Calculated properties

Within DFT-LDA, Li4CuNF2 (Immm) is found to have a unit cell volume of 178.4 Å³ and a number of atoms in the cell of 16.

Within r2SCAN+rVV10, Mn3O4(OH)4 (P1) is found to have a unit cell volume of 113.6 Å³ and a number of atoms in the cell of 15.

BaPtGe3 (I4mm) was studied in r2SCAN meta-GGA, where its unit cell volume equals 216.6 Å³ and its number of atoms in the cell equals 10.

Hf6C3N (C2) was studied in SOGGA, where its unit cell volume equals 285.7 Å³, its number of formula units Z equals 2 and its volume per atom equals 14.29 Å³.

Sr5V4O15 (P-3m1) was studied in r2SCAN meta-GGA, where its unit cell volume (24 atoms) equals 284.3 Å³.

RhCu (Pmma) was studied in GGA-PBE, where its unit cell volume equals 53.14 Å³, its number of formula units Z equals 2 and its volume per atom equals 13.28 Å³.

Within r2SCAN+rVV10, Pd5Pt2 (C2/m) is found to have a unit cell volume (14 atoms) of 207.8 Å³.

LiBSe2 (I-42d) was studied in GGA-PBEsol, where its unit cell volume equals 279.1 Å³ and its number of atoms in the cell equals 16.

RbTlSc2S4 (P-6m2) was studied in DFT-LDA, where its unit cell volume equals 176.4 Å³ and its number of formula units Z equals 1.

Within GGA-PBEsol, Be4Si3GeP2Sb2As4 (P1) is found to have a unit cell volume of 314.0 Å³ and a number of formula units Z of 1.

Within GGA-PBE, NbCr3Rh2C (I-42d) is found to have a unit cell volume of 745.4 Å³ and a number of formula units Z of 8.

Within r2SCAN meta-GGA, VCrZn (P4/nmm) is found to have a unit cell volume of 82.74 Å³ and a number of formula units Z of 2.

Within r2SCAN meta-GGA, Zr3NbN4 (Pm-3m) is found to have a unit cell volume of 93.81 Å³ and a number of atoms in the cell of 8.

Within r2SCAN+rVV10, Ga3S7 (Cc) is found to have a unit cell volume (Z = 16) of 3728 Å³ and a volume per atom of 23.30 Å³.

NiIr5 (Cmmm) was studied in r2SCAN meta-GGA, where its unit cell volume (12 atoms) equals 164.8 Å³ and its volume per atom equals 13.73 Å³.

Zr2SSeTe2 (P3m1) was studied in rVV10, where its unit cell volume equals 166.5 Å³ and its number of atoms in the cell equals 6.

ZrSSe (P2_1/m) was studied in r2SCAN+rVV10, where its unit cell volume (Z = 2) equals 146.4 Å³ and its volume per atom equals 24.40 Å³.

Within DFT-LDA, Na2Hg2CS (P-6m2) is found to have a unit cell volume of 118.6 Å³, a number of formula units Z of 1 and a volume per atom of 19.76 Å³.

Sr2MgCu6Zn (C2/m) was studied in r2SCAN meta-GGA, where its unit cell volume equals 396.0 Å³, its number of atoms in the cell equals 20 and its volume per atom equals 19.80 Å³.

Within DFT-LDA, NiSnGe (F-43m) is found to have a unit cell volume of 204.3 Å³ and a number of atoms in the cell of 12.

CaMgScWO6 (Cm) was studied in BEEF-vdW, where its unit cell volume equals 239.5 Å³ and its number of atoms in the cell equals 20.

Pd8In2Se (Immm) was studied in r2SCAN meta-GGA, where its unit cell volume (22 atoms) equals 361.9 Å³ and its volume per atom equals 16.45 Å³.

H3AlO3 (P2_12_12_1) was studied in PBE+D3(BJ), where its unit cell volume (Z = 4) equals 186.9 Å³ and its volume per atom equals 6.674 Å³.

Within PET-OMat-S (machine-learned potential), CoIr2Si6 (I4/mmm) is found to have a unit cell volume of 264.6 Å³ and a number of formula units Z of 2.